Computed values

Crystal & Symmetry & Functional & Result \\
\hline
hafnium zirconium titanium nitride (HfZrTiN₃) & I4mm, no. 107 & SevenNet-0 (machine-learned potential) & cell volume (12 atoms) 135.7 Å³ \\
intermetallic TiRhAl & P6₃/mmc, no. 194 & MACE-MPA-0 (machine-learned potential) & cell volume (Z = 2) 89.19 Å³ \\
LuAlO3 & R3c & r2SCAN & cell volume (hexagonal axes) 300.2 Å³; number of atoms in the cell 30 \\
CaZrHf2O7 & C2 & r2SCAN & cell volume (Z = 2) 338.5 Å³ \\
MgLiCuGeSTe₃ & P1, no. 1 & PBEsol & cell volume (Z = 1) 210.4 Å³; volume per atom 26.30 Å³ \\
Al₃Ga₂P₃Sb₂ & R3m, no. 160 & SevenNet-l3i5 (machine-learned potential) & cell volume (hexagonal axes) 722.3 Å³; number of atoms in the cell 30 \\
Ni2CuSn & Ama2 & PBEsol & cell volume (16 atoms) 205.2 Å³ \\
sodium calcium cobalt hydride (NaCaCoH₆) & F4̄3m, no. 216 & PBEsol & cell volume (36 atoms) 328.7 Å³; volume per atom 9.130 Å³ \\
Ru2As2TeSe & P-1 & HSE06 & cell volume (12 atoms) 221.2 Å³ \\
TaW5Mo & Fmm2 & MACE-MPA-0 (machine-learned potential) & cell volume 456.2 Å³; number of formula units Z 4; volume per atom 16.29 Å³ \\
TlOH & P2₁, no. 4 & rev-vdW-DF2 & cell volume (Z = 2) 101.8 Å³ \\
thorium cobalt boride (ThCo₂B₆) & Immm, no. 71 & r2SCAN & cell volume 165.1 Å³; number of formula units Z 2; volume per atom 9.170 Å³ \\
RbH2SI & Pmma & r²SCAN+rVV10 & cell volume (10 atoms) 308.2 Å³ \\
intermetallic ZrTiAg₂In₂ & P4̄m2, no. 115 & r2SCAN & cell volume 130.4 Å³; number of atoms in the cell 6 \\
intermetallic NbRu₃ & Pmm2, no. 25 & optB88-vdW & cell volume (Z = 1) 59.36 Å³; volume per atom 14.84 Å³ \\
titanium cobalt nickel silicide (TiCoNiSi₆) & P3m1, no. 156 & PBE & cell volume 128.3 Å³; number of formula units Z 1; volume per atom 14.26 Å³ \\
TiGeC₂ & P6₃mc, no. 186 & PET-MAD-S 1.6 (machine-learned potential) & cell volume 100.7 Å³; number of atoms in the cell 8 \\
SrBeAsH & P3m1, no. 156 & HISS+SOC & cell volume (Z = 1) 64.66 Å³; volume per atom 16.16 Å³ \\
yttrium silver telluride (YAgTe₂) & Pmm2, no. 25 & r2SCAN & cell volume (4 atoms) 116.4 Å³; volume per atom 29.10 Å³ \\
Mg₂BrI₃ & Pm, no. 6 & PET-MAD-S 1.6+D3(BJ) (machine-learned potential) & cell volume 193.5 Å³; number of formula units Z 1; volume per atom 32.24 Å³ \\
calcium zinc oxide (CaZnO₂) & P3m1, no. 156 & MACE-MPA-0 (machine-learned potential) & cell volume (4 atoms) 60.62 Å³; volume per atom 15.16 Å³ \\
K₂B₆H₆ & Fm3̄m, no. 225 & r2SCAN & cell volume 677.6 Å³; number of atoms in the cell 56 \\
delafossite CuInO₂ & - & PET-OMat-S+D3(BJ) (machine-learned potential) & cell volume (hexagonal axes) 166.9 Å³; number of formula units Z 3 \\
MnMoH & P3m1 & PBEsol & cell volume (3 atoms) 27.79 Å³ \\